Calculated properties

- rock-salt YSb: HSE06 + SOC intrinsic thermopower at 300 K -9 μV/K, intrinsic thermopower at 600 K -16 μV/K, intrinsic thermopower at 900 K -22 μV/K
- AlTi₃C₂ (P6₃/mmc): r2SCAN + SOC (remark: The undoped crystal's own electrons and holes change the coefficient by 10 μV/K or more up to 10²¹ per cm³ at 300 K, up to 10²¹ at 600 K and up to 10²¹ at 900 K, and the second set's often at heavier doping and lower temperature too. Those values hang on the overlap, and on giving electrons and holes the same relaxation time. r2SCAN can close a real gap. HSE06 gives these bands no gap) intrinsic thermopower at 300 K 12 μV/K, intrinsic thermopower at 600 K 18 μV/K, intrinsic thermopower at 900 K 22 μV/K